Simulation summary

compound, space group, system, functional, mean lattice thermal conductivity at 300 K by the Boltzmann equation in a learned potential [W/(m K)], lattice thermal conductivity in its best direction at 300 K by the Boltzmann equation in a learned potential [W/(m K)], lattice thermal conductivity in its worst direction at 300 K by the Boltzmann equation in a learned potential [W/(m K)], ratio of the best direction's lattice thermal conductivity to the worst's at 300 K by the Boltzmann equation in a learned potential, mean lattice thermal conductivity with one isotope of each element at 300 K by the Boltzmann equation in a learned potential [W/(m K)], "mean width of the phonons, as a share of their frequency, at 300 K by the Boltzmann equation in a learned potential [%]"
lead gallium oxide PbGa2O4, "Ama2, no. 40", temperature: 300, "Boltzmann equation in PET-MAD, on a structure that the potential relaxed and DFT didn't", 1.84, 2.22, 1.46, 1.52, 1.84, 2.86